First-principles data

| Crystal | Space group | System | Functional | Frequency at which the normalised accumulated lattice thermal conductivity reaches 50% [cm^-1] | Frequency at which the normalised accumulated lattice thermal conductivity reaches 90% [cm^-1] |
|---|---|---|---|---|---|
| YRhTeO6 | P-31c, No. 163 | at 600 K | r2SCAN meta-GGA | 75 | 190 |
| GdGaGe2O7 | P2_1/c, No. 14 | at 600 K | r2SCAN meta-GGA | 56 | 148 |
| ordered Ga0.5Al0.5P | P-4m2, No. 115 | at 600 K | r2SCAN meta-GGA | 65 | 169 |
| Ba3Cr2S6 | R-3c, No. 167 | at 300 K | r2SCAN meta-GGA | 45 | 188 |
| ZnMnScS4 | Imma, No. 74 | at 300 K | r2SCAN meta-GGA | 47 | 136 |
| Na3Ca3AlP4 | P6_3mc, No. 186 | at 300 K | r2SCAN meta-GGA | 49 | 168 |
| MgSb2Se4 | C2/m, No. 12 | at 300 K | r2SCAN+rVV10 | 30 | 97 |
| InGa2CrS6 | C2/c, No. 15 | at 300 K | r2SCAN meta-GGA | 34 | 111 |
| 24R-SiC | - | at 600 K | r2SCAN meta-GGA | 197 | 396 |
| Zn4MnSe5 | Cm, No. 8 | at 300 K | r2SCAN meta-GGA | 38 | 97 |
| BiPO4 | P2_1/m, No. 11 | at 300 K | r2SCAN meta-GGA | 48 | 257 |
| Y2BiO2 | I4/mmm, No. 139 | at 300 K | r2SCAN meta-GGA | 123 | 469 |
| Ag2GaBO4 | I-4, No. 82 | at 300 K | r2SCAN meta-GGA | 54 | 188 |
| Hf5Ge4 | Pnma | at 600 K | r2SCAN meta-GGA | 45 | 92 |
| Y2GeSe4 | Fd-3m | at 300 K | r2SCAN+rVV10 | 34 | 112 |
| ZnB2O4 | C2/c | at 600 K | r2SCAN meta-GGA | 204 | 681 |
| Ba3P3N7 | P2/c, No. 13 | at 600 K | r2SCAN meta-GGA | 52 | 510 |
| K2ZnSi2O6 | C222_1, No. 20 | at 600 K | r2SCAN meta-GGA | 68 | 561 |
| BaCuScSe3 | Cmcm, No. 63 | at 300 K | r2SCAN meta-GGA | 46 | 130 |
| Ac2O2Se | P-3m1, No. 164 | at 600 K | r2SCAN meta-GGA | 55 | 108 |
| Ca4AsPO | I4mm, No. 107 | at 300 K | r2SCAN meta-GGA | 55 | 320 |
| RbErZnTe3 | Cmcm, No. 63 | at 300 K | r2SCAN+rVV10 | 33 | 81 |
| LiNbO3-type NiTiO3 | - | at 300 K | r2SCAN+U | 88 | 238 |
| La2ScVS6 | P2_1/c, No. 14 | at 300 K | r2SCAN meta-GGA | 49 | 185 |